DFT results

formula  symmetry  system  method  HSE06 lattice thermal conductivity κ_lat in the c direction at room temperature from the phonon Boltzmann equation [W m-1 K-1]
Co₂O₃  #60  temperature: 300  HSE06 hybrid DFT  70.72
Ge(TeO₃)₂  #14  temperature: 300  HSE06 hybrid DFT  7.05
BaLa₂ZnO₅  #140  temperature: 300  HSE06 hybrid DFT  2.28
GeSi2O6  C2  temperature: 300  HSE06 hybrid DFT  6.81